Computed values

| Compound | Space group | Case | Method | Result | experimental value |
|---|---|---|---|---|---|
| Sr3Tl2Ge | Cmcm, no. 63 | wavelength: 633, thickness: 10 | PBE, for the best-conducting or the mean polarisation | E_pl of the lowest plasmon mode (best-conducting or average polarization) 9.89 eV | - |
| Mg5HgSe2Te4 | P3m1, no. 156 | - | PET-MAD-S 1.6 (machine-learned potential) | Hill shear modulus 13.23 GPa; isotropic Young's modulus in the Voigt–Reuss–Hill (VRH) scheme 35.69 GPa; elastic stiffness constant C11 58.50 GPa; elastic stiffness constant C12 31.94 GPa; elastic stiffness constant C13 26.76 GPa; elastic stiffness constant C33 65.46 GPa | - |
| CaCN2 | R-3m, no. 166 | - | PBEsol | a-axis lattice constant 3.663 angstrom; lattice parameter c 14.78 angstrom; density 2.324 g/cm^3; average distance from each atom to its closest neighbor 1.538 angstrom | a = 3.68, c = 14.88 Å (F5_1 type), density 2.29 g/cm³ (hexagonal, 298 K) |
| TiW2 | I4/mmm | - | r2SCAN | net magnetization 0.00 μ_B/atom | - |
| (N2S3)(AsF6)2 | C2, no. 5 | - | r2SCAN+D4 | net magnetization 0.00 μ_B/atom | - |
| PbMoO4 | P213, no. 198 | - | HSE06 | calculated smallest direct gap 5.14 eV | - |
| Cs3EuAlTe4 | P1 | - | PBE | highest magnetic moment on any atom 6.87 μB; saturation magnetic polarisation J_s 0.18 T; energy advantage of parallel spin alignment over the best alternative arrangement 0.0 meV per magnetic atom | - |
| Na13Zn4As3 | P3m1 | - | PBE | net magnetization 0.00 μ_B/atom | - |